Calculated properties

NaTaO3/KTaO3 on KTaO3(001) was studied in a dielectric-dependent hybrid+SOC, where its valence-band edge of NaTaO<sub>3</sub> above that of KTaO<sub>3</sub> equals 0.040 eV, its calculated E<sub>g</sub>(NaTaO<sub>3</sub>) equals 4.064 eV and its calculated E<sub>g</sub>(KTaO<sub>3</sub>) equals 3.775 eV.
the junction between NaTaO<sub>3</sub> and K<sub>0.5</sub>Na<sub>0.5</sub>TaO<sub>3</sub> grown on NaTaO<sub>3</sub>(001) was studied in a dielectric-dependent hybrid+SOC, where its valence-band edge of NaTaO<sub>3</sub> above that of K<sub>0.5</sub>Na<sub>0.5</sub>TaO<sub>3</sub> equals -0.160 eV, its calculated E<sub>g</sub>(NaTaO<sub>3</sub>) equals 4.481 eV and its calculated E<sub>g</sub>(K<sub>0.5</sub>Na<sub>0.5</sub>TaO<sub>3</sub>) equals 4.052 eV.